First-principles data

We ran DFT (r2SCAN) on BiRu2Sc (space group Fm-3m) and found that its interband contribution to ε2 at 3 eV is 19 and its interband contribution to ε2 at 5 eV is 10.
We ran DFT (r2SCAN) on AuZnSn2 (space group R3m) and found that its interband contribution to ε2 at 3 eV is 10 and its interband contribution to ε2 at 5 eV is 3.3.
We ran DFT (r2SCAN) on HoPtBi (space group F-43m) and found that its interband contribution to ε2 at 0.5 eV is 13, its interband contribution to ε2 at 0.75 eV is 11, its interband contribution to ε2 at 1 eV is 10, its interband contribution to ε2 at 1.25 eV is 10, its interband contribution to ε2 at 1.5 eV is 11 and its interband contribution to ε2 at 2 eV is 19.
When Y2InP (space group R-3m) is calculated with r2SCAN+rVV10, the interband contribution to ε2 at 3 eV is 11 and the interband contribution to ε2 at 5 eV is 6.8.
When Rh3Pu (space group Pm-3m) is calculated with DFT (r2SCAN), the interband contribution to ε2 at 0.5 eV is 52, the interband contribution to ε2 at 0.75 eV is 47, the interband contribution to ε2 at 1 eV is 42, the interband contribution to ε2 at 1.25 eV is 31, the interband contribution to ε2 at 1.5 eV is 32 and the interband contribution to ε2 at 2 eV is 29.
When Pt3Rh4Ru2 (space group C2/m) is calculated with DFT (r2SCAN), the interband contribution to ε2 at 0.5 eV is 295, the interband contribution to ε2 at 0.75 eV is 155, the interband contribution to ε2 at 1 eV is 94, the interband contribution to ε2 at 1.25 eV is 64, the interband contribution to ε2 at 1.5 eV is 49 and the interband contribution to ε2 at 2 eV is 33.
When ZnNi8Si2 (space group Immm) is calculated with DFT (r2SCAN), the interband contribution to ε2 at 0.5 eV is 92, the interband contribution to ε2 at 0.75 eV is 61, the interband contribution to ε2 at 1 eV is 55, the interband contribution to ε2 at 1.25 eV is 42, the interband contribution to ε2 at 1.5 eV is 33 and the interband contribution to ε2 at 2 eV is 18.
We ran DFT (r2SCAN) on NiMoSi (space group P21/m) and found that its interband contribution to ε2 at 3 eV is 15 and its interband contribution to ε2 at 5 eV is 11.